At the r2SCAN meta-GGA level, CuAmSe2 in P3m1 shows an energy above hull (E_hull) of 50 meV/atom, an atomization energy per atom of 3.99 eV atom⁻¹, a DOS(EF) of 0.72 per eV per atom, an unrenormalised electronic heat capacity coefficient of 6.76 mJ/(mol K²), a mass per unit volume of 8.04 g/cm^3 and an energy of formation including the spin-orbit interaction of -1.210 eV atom⁻¹. According to r2SCAN meta-GGA, rhombohedral In2Ti5N3 in R-3m, no. 166 has an energy above hull (E_hull) of 12 meV/atom, an atomization energy per atom of 5.61 eV atom⁻¹, a DOS(EF) of 0.59 per eV per atom, an unrenormalised electronic heat capacity coefficient of 13.9 mJ/(mol K²) and a mass per unit volume of 6.37 g/cm^3. According to r2SCAN meta-GGA, tetragonal ZrMn4P2 in P42/mnm, no. 136 has an energy above hull (E_hull) of 39 meV/atom, an atomization energy per atom of 4.31 eV atom⁻¹, a DOS(EF) of 0.67 per eV per atom, an unrenormalised electronic heat capacity coefficient of 10.99 mJ/(mol K²) and a mass per unit volume of 6.71 g/cm^3. At the r2SCAN meta-GGA level, orthorhombic ZrBeHg in Cmcm, no. 63 shows an energy above hull (E_hull) of 0.0 meV/atom, an atomization energy per atom of 3.56 eV atom⁻¹, a DOS(EF) of 0.37 per eV per atom, an unrenormalised electronic heat capacity coefficient of 2.64 mJ/(mol K²), a mass per unit volume of 9.66 g/cm^3 and an energy of formation including the spin-orbit interaction of -0.284 eV atom⁻¹. According to r2SCAN meta-GGA, Cr5P4 in I4/m has an energy above hull (E_hull) of 92 meV/atom, an atomization energy per atom of 3.87 eV atom⁻¹, a DOS(EF) of 0.52 per eV per atom, an unrenormalised electronic heat capacity coefficient of 11.07 mJ/(mol K²) and a mass per unit volume of 4.87 g/cm^3. According to r2SCAN meta-GGA, tetragonal Hf2GaSb3 in P-4m2, no. 115 has an energy above hull (E_hull) of 0.0 meV/atom, an atomization energy per atom of 4.38 eV atom⁻¹, a DOS(EF) of 0.34 per eV per atom, an unrenormalised electronic heat capacity coefficient of 4.74 mJ/(mol K²), a mass per unit volume of 9.91 g/cm^3 and an energy of formation including the spin-orbit interaction of -0.513 eV atom⁻¹. According to r2SCAN meta-GGA, SrCaNi4Sn2 in P-6m2 has an energy above hull (E_hull) of 65 meV/atom, an atomization energy per atom of 3.95 eV atom⁻¹, a DOS(EF) of 0.57 per eV per atom, an unrenormalised electronic heat capacity coefficient of 10.72 mJ/(mol K²), a mass per unit volume of 6.03 g/cm^3 and an energy of formation including the spin-orbit interaction of -0.325 eV atom⁻¹. Experiment gives ThSi (Pnma) a density of 9.03 g/cm³ and a formation enthalpy of -126 kJ/mol (298 K). At the r2SCAN meta-GGA level, FeB-type ThSi shows an energy above hull (E_hull) of 0.0 meV/atom, an atomization energy per atom of 6.02 eV atom⁻¹, a DOS(EF) of 0.55 per eV per atom, an unrenormalised electronic heat capacity coefficient of 2.60 mJ/(mol K²), a mass per unit volume of 8.86 g/cm^3 and an energy of formation including the spin-orbit interaction of -0.734 eV atom⁻¹. At the r2SCAN meta-GGA level, hexagonal Ba3MgGa3 in P63/mmc, no. 194 shows an energy above hull (E_hull) of 85 meV/atom, an atomization energy per atom of 2.69 eV atom⁻¹, a DOS(EF) of 0.44 per eV per atom, an unrenormalised electronic heat capacity coefficient of 7.28 mJ/(mol K²) and a mass per unit volume of 4.53 g/cm^3. According to r2SCAN meta-GGA, cubic CuRh2Te4 in Fd-3m, no. 227 has an energy above hull (E_hull) of 1 meV/atom, an atomization energy per atom of 3.81 eV atom⁻¹, a DOS(EF) of 0.46 per eV per atom, an unrenormalised electronic heat capacity coefficient of 7.63 mJ/(mol K²), a mass per unit volume of 7.73 g/cm^3 and an energy of formation including the spin-orbit interaction of -0.402 eV atom⁻¹. At the r2SCAN meta-GGA level, cubic Sc2NiGa in Fm-3m, no. 225 shows an energy above hull (E_hull) of 52 meV/atom, an atomization energy per atom of 4.44 eV atom⁻¹, a DOS(EF) of 0.57 per eV per atom, an unrenormalised electronic heat capacity coefficient of 5.36 mJ/(mol K²) and a mass per unit volume of 5.26 g/cm^3. At the r2SCAN meta-GGA level, orthorhombic LaMgPdGa2 in Imm2, no. 44 shows an energy above hull (E_hull) of 75 meV/atom, an atomization energy per atom of 3.79 eV atom⁻¹, a DOS(EF) of 0.45 per eV per atom, an unrenormalised electronic heat capacity coefficient of 5.25 mJ/(mol K²) and a mass per unit volume of 6.50 g/cm^3.